{"formula": "BeRh2O4", "sg": "Fd-3m, cubic", "xc": "r²SCAN", "unit cell volume [Å³]": 535.4, "number of formula units Z": 8, "volume per atom [Å³]": 9.560}